Co$_2$La$_4$NiO$_{10}$ (space group I4/mmm, tetragonal); PBE+U; unit cell volume 413.4 Å³; number of atoms in the cell 34